compound	symmetry	method	result
Ca₂O₆ScW	C2/m	DFT-HSE06	cell volume (Z = 2) 242.4 Å³; volume per atom 12.12 Å³
AlCuInLiSe₄	I-4	rSCAN	cell volume (Z = 2) 379.2 Å³
Cl₂₀Cs₁₀Cu₉	P-1	DFT-r2SCAN	cell volume (39 atoms) 1332 Å³
Ge₃MgO₁₂Zn₅	P1	DFT-r2SCAN	cell volume (Z = 2) 558.0 Å³; volume per atom 13.29 Å³
Cu₄Pt₅Rh	P4/mmm	DFT-HSE06	cell volume 137.6 Å³; number of formula units Z 1; volume per atom 13.76 Å³
Na4K2I5Cl	C2/m	PET-OMat-S+D3(BJ) (machine-learned potential)	cell volume (24 atoms) 809.8 Å³
delafossite CuGaO2	R-3m	r2SCAN-L	cell volume (hexagonal axes, 12 atoms) 132.9 Å³
ordered Cd₀.₁₂₅Mg₀.₈₇₅S₀.₇₅Se₀.₂₅	P3m1	DFT-PBEsol	cell volume (16 atoms) 378.9 Å³
Ga₂H₂SbSr	Cm	DFT-r2SCAN	cell volume (24 atoms) 504.2 Å³
GeSi2O6	C2/c	DFT-PBEsol	cell volume (Z = 4) 394.7 Å³
C₂Cl₂N₂S₂Ti	P-1	r2SCAN+D4	cell volume 393.7 Å³; number of atoms in the cell 18
CoNi₃Si₈	Pm-3m	PET-OMat-S (machine-learned potential)	cell volume (12 atoms) 157.2 Å³
C₂GaPZr₄	P-6m2	PET-OMAD-S (machine-learned potential)	cell volume 127.5 Å³; number of formula units Z 1; volume per atom 15.94 Å³
BaCuO₄	P-1	DFT-r2SCAN	cell volume 179.3 Å³; number of formula units Z 2; volume per atom 14.94 Å³
Cs2CuAuCl6	I4/mmm	GAM	cell volume (20 atoms) 619.1 Å³
antiperovskite CNi₃Zn	-	PET-OMat-S (machine-learned potential)	cell volume (5 atoms) 53.22 Å³
indium(III) nitride	-	DFT-PBE	cell volume 64.26 Å³; number of atoms in the cell 4
Co₆TaV	Cmmm	DFT-PBEsol	cell volume 179.6 Å³; number of formula units Z 2
TiCuAl2	P4/mmm	TPSS	cell volume 57.68 Å³; number of formula units Z 1
CdSe₃Zn₂	P3m1	Stillinger-Weber (force field)	cell volume (12 atoms) 291.6 Å³; volume per atom 24.30 Å³
lithium orthoantimonate	P2/c	DFT-r2SCAN	cell volume 150.7 Å³; number of atoms in the cell 16
Co₁₂P₇Pr₂	P-6	DFT-r2SCAN	cell volume 259.6 Å³; number of formula units Z 1
MnPt₅	Cmmm	SOGGA	cell volume 174.1 Å³; number of formula units Z 2
B₆Ba₂H₄O₁₃	P2₁	PBE+D3	cell volume 498.5 Å³; number of formula units Z 2
As₄S₇	P2₁	r2SCAN+D4	cell volume 654.1 Å³; number of formula units Z 2
yttrium thiophosphate	I-4	DFT (LDA)	cell volume (Z = 2) 253.5 Å³
C₆NbSi₅	P3m1	DFT-r2SCAN	cell volume 131.8 Å³; number of atoms in the cell 12
LaRu	Pm-3m	r2SCAN+rVV10	cell volume 44.08 Å³; number of atoms in the cell 2
Co₂Mg₂O₅Zn	Imm2	DFT-HSE06	cell volume 238.8 Å³; number of formula units Z 2
Ge₂SiZr	P3m1	DFT (LDA)	cell volume 197.3 Å³; number of atoms in the cell 8; volume per atom 24.66 Å³
BaInTiNbO6	R3m	r2SCAN+rVV10	cell volume (hexagonal axes, Z = 3) 395.1 Å³
BBeF₅	P6₃mc	DFT-r2SCAN	cell volume 734.6 Å³; number of atoms in the cell 42; volume per atom 17.49 Å³